DFT results

We ran rev-vdW-DF2 on triclinic NaYbP2S6 in P-1 and found that its volume is 22.1 Å³ per atom.